Simulation summary

cubic AlAs(110) on tetragonal BaSrTi₂O₆(100) [perovskite (110)] was studied in r2SCAN+rVV10 with HSE06 band edges, where its valence band step from BaSrTi₂O₆ to AlAs equals 3.19 eV and its conduction band step from BaSrTi₂O₆ to AlAs equals 1.87 eV.
P42/nmc HfO2(001) on Pa-3 SrN2O6(100) was studied in r2SCAN+rVV10 with HSE06 band edges, where its valence band step from SrN₂O₆ to HfO₂ equals 0.240 eV and its conduction band step from SrN₂O₆ to HfO₂ equals 0.763 eV.
chalcopyrite CuAlTe₂(110) on cubic InAs(110) was studied in r2SCAN+rVV10 with HSE06 band edges, where its valence band step from InAs to CuAlTe₂ equals -0.07 eV and its conduction band step from InAs to CuAlTe₂ equals 1.75 eV.
cubic ZnSe(111)A on orthorhombic BaSi₂O₅(100) was studied in r2SCAN+rVV10 with HSE06 band edges, where its valence band step from BaSi₂O₅ to ZnSe equals 2.39 eV and its conduction band step from BaSi₂O₅ to ZnSe equals -1.95 eV.
cubic SnF₃(100) on half-Heusler HoNiSb(100) was studied in r2SCAN+rVV10 with HSE06 band edges (remark: 4f levels left out), where its valence band step from HoNiSb to SnF₃ equals -3.30 eV and its conduction band step from HoNiSb to SnF₃ equals 0.261 eV.
orthorhombic Ag₂SO₄(011) on cubic ZrOS(110) was studied in r2SCAN+rVV10 with HSE06 band edges, where its valence band step from ZrOS to Ag₂SO₄ equals -0.84 eV and its conduction band step from ZrOS to Ag₂SO₄ equals -1.16 eV.
F-43m AlP(110) on F-43m ScNiSb(110) was studied in r2SCAN+rVV10 with HSE06 band edges, where its valence band step from ScNiSb to AlP equals -1.36 eV and its conduction band step from ScNiSb to AlP equals 0.55 eV.
tetragonal CdSiAs₂(110) on hexagonal CdS(10-10) was studied in r2SCAN+rVV10 with HSE06 band edges, where its valence band step from CdS to CdSiAs₂ equals 1.16 eV and its conduction band step from CdS to CdSiAs₂ equals 0.419 eV.